Simulation summary

Q: What does PBEsol give for MgCa₂C₃N₆ (space group C2/m, No. 12)?
A: The average distance from Ca to its 6 nearest neighbors is 2.431 Å and the average distance from Mg to its 6 nearest neighbors is 2.223 Å.